CaSr₃H₄Br₄ in #99 was studied in r2SCAN+rVV10, where its main component Vzz of the EFG tensor at Ca equals 1.13 ×10²¹ V/m², its ηQ(Ca) equals 0.00, its modulus of the calcium nuclear quadrupole coupling e²Qq/h equals 1.11 MHz and its highest nuclear quadrupole resonance frequency of calcium equals 0.238 MHz.

Ga₄PAsSb₂ in #38 was studied in SevenNet-0 (machine-learned potential), where its Debye temperature from elastic wave velocities equals 215.1 K.

Ba₅P₃O₁₂Cl in #176 was studied in r2SCAN, where its highest polar LO phonon frequency equals 1078 cm⁻¹.

LaSb₃O₉ in #63 (at 600 K) was studied in r2SCAN, where its lattice heat conductivity equals 3.6 W/m·K, its κ_lat without phonon-isotope scattering equals 3.6 W/m·K, its lattice thermal conductivity including grain-boundary scattering (100 nm grains) equals 2.9 W/m·K, its thermal diffusivity of the lattice equals 1.3 mm²/s, its volumetric specific heat at constant volume equals 2.86 MJ/(m³ K) and its anharmonic phonon line width in % of frequency (heat-capacity-weighted average) equals 2.8.

A magnesium dopant on an indium site (Mg_In) (6-fold site) in Ga₂In₂S₃Te in #6 (1 in 8) was studied in PBEsol, where its ΔE_sub equals -0.39 eV.

Within r2SCAN+rVV10, Rb₂S₅(001) [P2₁2₁2₁] covered by InSb(110) [F-43m] is found to have a work of interfacial separation of 0.263 J/m², a shortest distance across the interface of 2.65 Å and an interface dipole (ID) of 0.820 eV.

Within rVV10, Al₂InS₃ in #12 is found to have a hole conductivity effective mass (directional harmonic mean) of 1.294 m_e, a shear modulus (VRH average) of 14.24 GPa, a Hill-averaged Young's modulus of 36.58 GPa and a νH of 0.284.

The phosphorus–boron complex (P_Si–B_Si) in sinoite (Si₂N₂O) was studied in r2SCAN, where its (+1/0) charge transition level above the VBM equals -0.18 eV and its (0/-2) charge transition level above the VBM equals 4.56 eV.

Ga₃Zn₆Ag₂ in #2 was studied in r2SCAN, where its plasma frequency ωp equals 6.99 eV, its square root of the mean-square Fermi velocity equals 10.9 ×10⁵ m/s, its product of resistivity and mean free path equals 11.7 ×10⁻¹⁶ Ω m², its smallest principal plasma frequency equals 6.00 eV, its ωp,max equals 7.61 eV and its resistivity–mean free path product along the best axis equals 9.58 ×10⁻¹⁶ Ω m².

Within r2SCAN, CuYOTe in #129 is found to have a formation energy of -2.02 eV/atom.

Within r2SCAN, TiGeO₄ in #65 (at 10 GPa) is found to have a calculated band gap of 1.77 eV.

Within HSE06, ScK₂Te₃O₁₂ in #166 is found to have a calculated band gap in one spin channel of 3.85 eV.

Sc2CoZnC in P4/mmm was studied in r2SCAN, where its mean Bader charge on scandium atoms equals 1.59 e, its mean Bader charge on cobalt atoms equals -0.24 e, its mean Bader charge on zinc atoms equals -1.20 e and its mean Bader charge on carbon atoms equals -1.74 e.

Within HSE06, a zinc dopant on a copper site (Zn_Cu) in CuRh₂Si in #225 (1 in 8) is found to have a ΔE_sub of -0.87 eV.

BaCaGe in P4/nmm was studied in r2SCAN, where its one-dimensional rms displacement of Ba atoms at 298 K equals 0.149 Å, its one-dimensional rms displacement of Ca atoms at 298 K equals 0.113 Å and its one-dimensional rms displacement of Ge atoms at 298 K equals 0.114 Å.

The vacancy–boron complex (v_Si–B_Si) in zinc-blende SiGe (an ordered alloy) was studied in HSE06 (remark: B_Si–v_Si(-3) can rearrange into a lower defect; B_Si–v_Si can rearrange into a lower defect; B_Si(-1) can rearrange into a lower defect), where its Eb (positive if bound) for B_Si⁻¹ + v_Si⁻² -> (B_Si–v_Si)⁻³ equals -0.41 eV.